Within r2SCAN, cubic trihafnium tetranitride is found to have an average linear thermal expansion coefficient at 300 K of 9.9 ppm/°C, an average linear CTE (300–1000 K) of 11.1 ppm/°C, a fully quasi-harmonic thermal expansion coefficient at 300 K of 11.0 ppm/°C, a Grüneisen parameter γ at 300 K of 2.13, a (∂P/∂T)_V at 300 K of 6.2 MPa/K and a relative volume increase due to zero-point motion of 0.63 % of volume.